Calculated properties

WZ AlAs, (112̄0) surface / r2SCAN meta-GGA / surface energy 0.77 J/m2
ScSb₃Te₆ (No. 12), (001) surface / r2SCAN+rVV10 / surface energy 0.15 J/m2
Mg₂SnGeN₄ (No. 31), (010) surface, Mg₂N₂ termination above SnGeN / r2SCAN meta-GGA / surface energy 1.36 J/m2
NaGaTe2 (I4/mcm), (211) surface / r2SCAN+rVV10 / surface energy 0.36 J/m2